[r²SCAN+U] Mg2TiO2(BO3) [Pbam]: electron effective mass = 3.10 m_0
[DFT-HSE06] alpha-quartz silica [No. 154], defect pair of S at the O position and Zr at the Si position (remark: S_O–Zr_Si(+3) may not be converged; shallow levels aren't counted): maximum stable charge = 3 e
[DFT-r2SCAN] ScTi5N6(10-1) surface [No. 12]: surface energy γ = 1.48 J/m^2
[r²SCAN+U] alpha-PbO2-type manganese(II) fluoride: energy separation to the next valence band of the same spin = 0.00 eV
[r²SCAN+U] FeSbF4 [No. 12]: max. atomic-sphere spin moment ms = 3.34 μB
[DFT-HSE06] C4H4CdN4O6 [No. 14]: calculated minimum vertical gap between the valence and conduction bands = 4.26 eV, calculated band-gap energy (incl. SOC) = 4.26 eV
[DFT-r2SCAN] silver phosphate [No. 31]: modulus of elasticity in shear = 8.9 GPa, Young's modulus = 25.7 GPa, Poisson's ratio = 0.44, crystallographic density Dx = 6.18 g/cc, B = 72.3 GPa, universal anisotropy = 5.1; vs expt.: Ag3PO4 (cubic, P-43n): density = 6.37 g/cm³ (298 K)
[DFT (LDA)] VCr2S6 [No. 162] (remark: doubtful: it includes the strain energy of another functional's geometry): ΔEf = -0.85 eV/atom
[DFT-r2SCAN] Zr4PdAg [I422]: crystallographic density Dx = 7.754 g/cc, average nearest-neighbor distance ⟨dNN⟩ = 2.831 Å, a = 6.778 Å, unit-cell edge length c = 5.400 Å, average distance from the Ag site to its 10 nearest neighbors = 2.857 Å
[r²SCAN shifted to the HSE06 gap] Sm2SiO4Se [Pbcm]: a-axis refractive index at 589 nm = 2.27, nb(589 nm) = 2.25, index of refraction along c at a wavelength of 589 nm = 2.24
[DFT-PBEsol] BaAgCuSb2 [No. 129]: minimum optical phonon frequency ω_min at the Γ point (imaginary modes negative) = 33.04 cm^-1
[DFT-r2SCAN] Cu2ZnGeTeS3 [No. 8]: Cu phonon band center = 119 cm^-1, Zn phonon band center = 138 cm^-1, Ge phonon band center = 193 cm^-1, Te phonon band center = 126 cm^-1, S phonon band center = 264 cm^-1
[DFT-r2SCAN] BaMg2V2O8 [No. 148], 300 K: lattice thermal conductivity = 3.5 W m⁻¹ K⁻¹, phonon thermal conductivity of the isotopically pure crystal = 3.5 W m⁻¹ K⁻¹, κL at 100 nm grain size = 2.8 W m⁻¹ K⁻¹, lattice component of thermal diffusivity = 1.5 mm²/s, volumetric heat capacity at constant volume = 2.38 MJ/(m³ K), heat-capacity-weighted relative anharmonic linewidth (% of phonon frequency) = 2.1
[r²SCAN+rVV10] GeAs [R-3m]: optical absorption per unit volume of a small spherical particle in water between 400 and 700 nm = 4.0 μm²/μm³, optical absorption per unit volume of a small spherical particle in water between 700 and 1350 nm = 0.32 μm²/μm³
[r²SCAN+rVV10] BiAsO3 [No. 14]: modulus of elasticity in shear = 29.2 GPa, Young's modulus = 69.9 GPa, Poisson's ratio = 0.20, crystallographic density Dx = 7.38 g/cc, B = 36.4 GPa, universal anisotropy = 0.69
[DFT-r2SCAN] Sr2Ir(OH)8 [No. 14]: rms displacement of Sr along the a axis at 298 K = 0.093 Å, Sr rms displacement from equilibrium along b, ⟨u_b²⟩^(1/2), at 298 K = 0.096 Å, u_rms of Sr along c at 298 K = 0.089 Å, rms displacement of Ir along the a axis at 298 K = 0.075 Å, Ir rms displacement from equilibrium along b, ⟨u_b²⟩^(1/2), at 298 K = 0.075 Å, u_rms of Ir along c at 298 K = 0.075 Å
[r²SCAN + SOC] bismuth oxyselenide [No. 15], negative charge carriers (e⁻) (remark: The undoped crystal's own electrons and holes change the coefficient by 10 μV/K or more up to 10¹⁸ per cm³ at 900 K, and the second set's often at heavier doping and lower temperature too. Those values hang on the gap, and on giving electrons and holes the same relaxation time. r2SCAN usually makes a gap too narrow. HSE06 gives these bands a gap of 1.41 eV): thermoelectric power (TEP) at 300 K with doping of 1e+18 per cubic centimetre = -438 μV K⁻¹, thermoelectric power (TEP) at 300 K with doping of 1e+19 per cubic centimetre = -245 μV K⁻¹, thermoelectric power (TEP) at 300 K with doping of 1e+20 per cubic centimetre = -87 μV K⁻¹, thermoelectric power (TEP) at 300 K with doping of 1e+21 per cubic centimetre = -22 μV K⁻¹
[DFT-r2SCAN] Pd8PtAs2 [C2/m]: optical absorption per unit volume of a small spherical particle in water between 400 and 700 nm = 17 μm²/μm³, optical absorption per unit volume of a small spherical particle in water between 700 and 1350 nm = 4.4 μm²/μm³
[DFT-r2SCAN] Ti4VC5 [No. 139]: bulk modulus K = 274 GPa
[DFT-r2SCAN] WCo [No. 194]: calculated band-gap energy (incl. SOC) = 0.00 eV
[DFT-r2SCAN] V2ReRu [No. 123]: calculated band-gap energy (incl. SOC) = 0.00 eV
[PBEsol+DMFT] V3Mo3Sb2 [No. 155]: largest paramagnetic-state d-shell local moment at long times = 0.179 μB, largest unscreened (instantaneous) d-shell local moment = 1.889 μB, ratio of the quasiparticle effective mass to the band mass = 1.223
[TM] CuIn [P63/mmc]: density of states within about 0.2 eV of the Fermi energy = 0.448 states/eV per atom, average band velocity magnitude at EF = 10.02 10⁵ m/s
[DFT-r2SCAN] D03 FeCo3: Fe phonon band center = 221 cm^-1, Co phonon band center = 209 cm^-1